We ran DFT-LDA on NbPdPtRh in P4mm and found that its calculated electronic band gap is 0.0 eV.

We ran r2SCAN meta-GGA on Sc5Te3 in P6_3/mcm and found that its calculated electronic band gap is 0.0 eV.